U2I6Br [P1] was studied in r2SCAN+U, where its m*_e (∥ layers) equals 3.4 mₑ, its electron effective mass for density of states calculations equals 2.3 mₑ, its electron effective density of states (Nc) at room temperature equals 8.9e+19 per cm³, its separation between the lowest conduction band and the next one of the same spin equals 1.18 eV, its energy distance to the bottom of the conduction band of opposite spin equals 1.98 eV and its valence-band hole effective mass equals 18 mₑ. Ta3VC2Si2 [Pm] was studied in DFT-PBEsol, where its lowest zone-center optical phonon frequency (negative if imaginary) equals 115.9 cm^-1, its λ equals 0.558 and its electron mean free path λ (300 K) equals 4.620 nm. Within r2SCAN + SOC, electrons in the conduction band of C5H5N2NaO4 [P-1] (remark: The electrons are so heavy that they may hop rather than move in bands, which the calculation assumes) is found to have a largest ratio of power factor to scattering time at room temperature of 6.7 ×10¹⁰ W/(m K² s), a largest ratio of power factor to scattering time at 600 K of 9.6 ×10¹⁰ W/(m K² s) and a largest ratio of power factor to scattering time at 900 K of 10 ×10¹⁰ W/(m K² s). The O_i defect in YLa3O6 [Ia-3] was studied in DFT-HSE06 (remark: further charges may be stable), where its ε(0/2−) − E_v equals 1.58 eV and its E_c − ε(0/2−) equals 2.96 eV. Zn2AuCa2As3 [P63/mmc] was studied in DFT-r2SCAN, where its N(E_F) with SOC equals 0.03 per eV per atom. P on C's site next to interstitial C in C [Fd-3m] was studied in DFT-r2SCAN (remark: P_C–C_i(+1) is lower with its parts further apart), where its ε(2+/+) − E_v equals -0.42 eV. C3IN [P21/m] (at 3 GPa) was studied in HSE06+D3, where its lowest zone-center optical phonon frequency (negative if imaginary) equals 45.26 cm^-1. Ta2CrMn [Fm-3m] was studied in DFT-HSE06, where its mean atomic volume equals 14.3 Å³ per atom. Within SG4, ordered Cd0.4Hg0.4Zn0.2Se [Cm] ((001)-plane biaxial strain: +1.5%) is found to have a lowest zone-center optical phonon frequency (negative if imaginary) of 22.98 cm^-1. The (Ta_Hf + H_i) complex in polar orthorhombic HfO2 [Pca21] was studied in DFT-r2SCAN (remark: some electrons of Ta_Hf–H_i(-5) may be the host's own), where its metastable ε(4−/5−) − E_v equals 4.69 eV. BiScO3 [P-1] was studied in DFT-r2SCAN, where its directionally averaged hole effective mass (harmonic mean) equals 2.852 mₑ. Within r2SCAN+rVV10, 1T-HfTe2 [P-3m1] is found to have a formation energy from the elements of -0.98 eV per atom. Ni3FeY2Ge4 [P-4m2] was studied in DFT-r2SCAN, where its net magnetization equals 0.00 Bohr magnetons per atom. Within MS-B86bl, ZnTa3 [Pm-3n] is found to have an electronic density of states near the Fermi level (within about 0.4 eV) of 1.210 states/eV per atom. GaLa2Si3 [Imm2] was studied in DFT-r2SCAN, where its electron occupation of the 5d subshell per lanthanum atom equals 2.2, its occupied La 5d band centre relative to E_F equals -2.61 eV, its electron occupation of the 4f subshell per lanthanum atom equals 0.2, its occupied La 4f band centre relative to E_F equals -1.80 eV, its electron occupation of the 4s subshell per gallium atom equals 1.0 and its occupied Ga 4s band centre relative to E_F equals -7.59 eV. Within r2SCAN+U, VTa3Sr4O12 [Im-3m] is found to have a slope of ln(magnetic moment) vs. ln(volume) of 1.31 and a bulk modulus under hydrostatic loading of 172 GPa. Cmc21 Mg2PN3(100) grown on I41/a BaWO4(101) was studied in r2SCAN+rVV10, where its work of separation per unit area equals 0.99 J/m2, its minimum interfacial distance equals 2.07 Å and its interface dipole potential equals 1.58 eV. CuCaP2 [Cmcm] was studied in DFT-r2SCAN, where its unscreened free-electron (Drude) plasma energy equals 6.19 eV, its lowest bare plasma energy over all polarisations equals 1.48 eV, its energy of the lowest plasmon mode equals 16.09 eV, its plasmonic quality factor −ε_1/ε_2 at 633 nm equals 0.12 and its solar-weighted absorptance of an optically thick sample equals 43 %. A random alloy of Hf0.25Cr0.75N [Fm-3m] was studied in DFT-r2SCAN, where its mean nearest-neighbor Hf–N bond distance equals 2.18 Å and its mean nearest-neighbor Cr–N bond distance equals 2.13 Å. Within HSE06+D3, (C2H5ON)(As4O6) [P-1] is found to have a mean atomic volume of 13.3 Å³ per atom. Within DFT-r2SCAN, Zn2Pt2ScCa [P-3m1] is found to have a compression modulus of 81 GPa. Within DFT-r2SCAN, HfAuZn2 [Cmcm] is found to have an unscreened free-electron (Drude) plasma energy of 4.83 eV, a lowest bare plasma energy over all polarisations of 3.05 eV, an energy of the lowest plasmon mode of 13.79 eV, a plasmonic quality factor −ε_1/ε_2 at 633 nm of 0.11, a solar-weighted absorptance of an optically thick sample of 40 % and a visible light transmission (VLT) through a 10 nm film of 28 %. Within r2SCAN+rVV10, K3Ce3MgS8 [R-3m] is found to have a formation energy from the elements of -1.90 eV per atom. a P6/mmm HfB2(11-20) contact on I-42d SiO2(001), coincidence cell 3 was studied in r2SCAN+rVV10 with HSE06 band edges (remark: this method failed a lab check: a barrier's change between two metals on one substrate), where its barrier height Φ_Bn equals 2.93 eV and its barrier height Φ_Bp equals 4.90 eV.